{"compound": "LuTaCN", "space_group": "P4/nmm", "method": "DFT-LDA", "E_f [eV per atom]": -1.39}